rhombohedral Bi$_2$SnSe$_4$ (R3m); r2SCAN+rVV10; volume of the unit cell (hexagonal axes, 21 atoms) 618.2 Å³
hexagonal rhodium (P6$_3$/mmc); PET-MAD-S 1.6 (machine-learned potential); volume of the unit cell (4 atoms) 55.12 Å³
MnPd8 (I4/mmm); PET-OMat-S (machine-learned potential); volume of the unit cell 272.8 Å³; number of atoms in the cell 18; volume per atom 15.16 Å³
tetragonal Nb$_6$HgIn (I4/mmm); r²SCAN; volume of the unit cell 298.7 Å³; number of formula units Z 2
orthorhombic lanthanum tantalate (Cmc2$_1$); HSE06; volume of the unit cell 328.5 Å³; number of atoms in the cell 24
tetragonal KMnBr$_2$Cl (P4/mmm); r2SCAN+U+rVV10; volume of the unit cell (Z = 1) 141.4 Å³; volume per atom 28.29 Å³
tetragonal MgAu$_2$SnSe$_4$ (I$\bar{4}$); r2SCAN+SOC; volume of the unit cell (16 atoms) 429.5 Å³; volume per atom 26.84 Å³
BaO (P63/m); PET-MAD-S 1.6 (machine-learned potential); volume of the unit cell (12 atoms) 371.0 Å³
cubic NiZnSn (F$\bar{4}$3m); r²SCAN; volume of the unit cell 203.3 Å³; number of atoms in the cell 12
HfZr3C4 (Pm-3m); PW91; volume of the unit cell 103.1 Å³; number of atoms in the cell 8; volume per atom 12.89 Å³
monoclinic Ca$_2$La$_4$Ge$_2$I$_7$ (C2/m); r2SCAN+rVV10; volume of the unit cell (Z = 2) 1131 Å³
triclinic BeNiAs$_2$O$_7$ (P1); r2SCAN+U; volume of the unit cell (11 atoms) 105.1 Å³
rhombohedral La$_2$SiO (R$\bar{3}$m); r²SCAN; volume of the unit cell (hexagonal axes) 276.7 Å³; number of atoms in the cell 12
TiN (Cm); PBEsol; volume of the unit cell 82.36 Å³; number of atoms in the cell 8
tetragonal Nb$_2$CoB$_2$ (P4/mbm); r²SCAN; volume of the unit cell (Z = 2) 113.3 Å³
W3ReS2Se6 (P3m1, #156); PBE+D3(BJ); volume of the unit cell 227.7 Å³; number of atoms in the cell 12
monoclinic Rb$_2$Pt$_4$SeS$_5$ (Cm); PET-OMat-S+D3(BJ) (machine-learned potential); volume of the unit cell (24 atoms) 575.5 Å³; volume per atom 23.98 Å³
tetragonal Co$_8$Al (I4/mmm); r²SCAN; volume of the unit cell (Z = 2) 199.3 Å³
tetragonal Cr$_3$P (I$\bar{4}$); PBE (remark: doubtful); volume of the unit cell 370.9 Å³; number of formula units Z 8
BaMg2S3 (Immm); r²SCAN; volume of the unit cell (Z = 2) 277.8 Å³
triclinic Rb$_2$LuInBr$_6$ (P1); r2SCAN+rVV10; volume of the unit cell (20 atoms) 712.4 Å³; volume per atom 35.62 Å³
trigonal PbRh$_2$S$_6$ (P$\bar{3}$1m); HSE06; volume of the unit cell (9 atoms) 171.6 Å³
tetragonal TiZr$_2$Si$_2$ (P4/mbm); r²SCAN; volume of the unit cell (Z = 2) 176.8 Å³; volume per atom 17.68 Å³
MoW3S8 (Imm2); GFN1-xTB (tight binding); volume of the unit cell 411.9 Å³; number of formula units Z 2
orthorhombic lanthanum tungsten nitride (Pmc2$_1$); r²SCAN; volume of the unit cell (Z = 2) 130.6 Å³
tetragonal Ga$_4$AlAs$_5$ (I$\bar{4}$m2); r²SCAN; volume of the unit cell (20 atoms) 455.4 Å³
CdSnTe2 (P4/mmm); rMS-RPBEl; volume of the unit cell 119.5 Å³; number of formula units Z 1
tetragonal WMoO$_6$ (P4mm); PBE; volume of the unit cell 115.5 Å³; number of formula units Z 1
YCr3Ni2 (P6/mmm); PET-OMat-S (machine-learned potential); volume of the unit cell (6 atoms) 86.37 Å³; volume per atom 14.39 Å³
rhombohedral ZrSiC$_2$ (R3m); PET-MAD-S 1.6 (machine-learned potential); volume of the unit cell (hexagonal axes) 160.8 Å³; number of formula units Z 3; volume per atom 13.40 Å³
InGa2Ge3 (Ama2); r²SCAN; volume of the unit cell (144 atoms) 3272 Å³
orthorhombic V$_5$P$_6$ (Cmmm); PBEsol; volume of the unit cell (Z = 2) 281.7 Å³